Calculated properties

| Compound | Symmetry | Method | Result |
|---|---|---|---|
| LaAu<sub>2</sub>Ge<sub>2</sub> | P4/nmm, tetragonal | r2SCAN | unscreened Drude plasma frequency ħω_p 4.39 eV; minimum unscreened ħω_p over polarizations 3.46 eV; lowest plasmon energy 12.86 eV; solar absorptance of an opaque sample 41 %; light transmittance τ<sub>v</sub> of a 10 nm layer 21 %; spectral extent of optical hyperbolicity 0.00 eV |
| C<sub>22</sub>H<sub>28</sub>MnN<sub>4</sub>O<sub>6</sub> | P-1, triclinic | r2SCAN+rVV10 | single-layer thickness (outermost atoms, center to center) 5.53 Å; d<sub>interlayer</sub> (bulk) 4.98 Å; shortest distance between atoms in adjacent layers 1.76 Å |
| Sc<sub>2</sub>SiO<sub>4</sub>(CO<sub>3</sub>) | P-1, triclinic | r2SCAN | computed min. direct gap 4.46 eV |
| RbTiO(PO4) | Pna21 | BEEF-vdW | C33 134 GPa; C44 47.9 GPa; C66 42.6 GPa |